Task: estimate the r²SCAN result for Ti2GeO6 (space group Ibam).
Answer: electron polaron level below the CBM 1.55 eV, EST (electron) 0.53 eV and electron self-trapping energy at a metal or metalloid site 0.53 eV